First-principles data

[r2SCAN+rVV10] monolayer MoSi2N4/Cr(100) interface: energy per unit area to separate the interface into unrelaxed slabs = 1.268 J m-2, monolayer–substrate separation = 2.197 angstrom, contact work function = 4.119 eV, vacuum-level shift ΔE_vac upon sheet adsorption = -0.663 eV